Simulation summary

| Crystal | Symmetry | Functional | abs. cross section per particle volume (small sphere in water, 400–700 nm) [μm²/μm³] | abs. cross section per particle volume (small sphere in water, 700–1350 nm) [μm²/μm³] |
|---|---|---|---|---|
| AlGa6Mg2 | Amm2, #38 | r²SCAN | 3.3 | 0.94 |
| LaPd4Sn2Y | P-6m2, #187 | r²SCAN | 23 | 7.5 |
| AgGa3Ge2La3 | P-62m, #189 | r²SCAN | 13 | 4.1 |
| Ca4Ni2Ga3 | C2/m | r²SCAN | 27 | 6.0 |
| InMg2Pt2 | P4/mbm, #127 | r²SCAN | 16 | 2.7 |
| Mg3Ga4Ge2 | P-62m | r²SCAN | 7.0 | 3.9 |
| AlAsCuO | P4/nmm, #129 | r²SCAN | 17 | 6.0 |
| CaS3Y2 | P-3m1, #164 | r²SCAN | 46 | 7.8 |
| Pd2SiSm | Pnma, #62 | r²SCAN | 17 | 4.7 |
| PtRh5Ta6 | Immm, #71 | r²SCAN | 11 | 6.1 |
| Au6Ge2Sb | C2/m | r²SCAN | 9.9 | 2.0 |
| Hf3NiRu2GaAl2 | Amm2 | r²SCAN | 12 | 4.1 |
| ScZrZnAl | P4mm | r²SCAN | 13 | 3.7 |
| Cu2InSr2 | Immm, #71 | r²SCAN | 32 | 4.6 |
| type-II clathrate CsNa2Si17 | - | r²SCAN | 3.3 | 14 |
| LaS6Y5 | C2/m, #12 | r²SCAN | 65 | 2.9 |
| Ag2Cl9Cs3Pd | P-3m1, #164 | r2SCAN+rVV10 | 27 | 21 |
| BiCaF2Sr | I4mm, #107 | r²SCAN | 39 | 2.1 |
| BaN2 | I4/mmm, #139 | r²SCAN | 47 | 5.6 |
| YAu2ZnGa2 | P-3m1 | r²SCAN | 18 | 4.4 |
| BaYPt10 | Pmmm | r²SCAN | 15 | 4.1 |
| InTe2Y | R-3m, #166 | r2SCAN+rVV10 | 3.9 | 0.17 |
| C2Hf3NbSn2 | P3m1, #156 | r²SCAN | 14 | 6.4 |
| AlRhTm | Pnma, #62 | r²SCAN | 15 | 4.6 |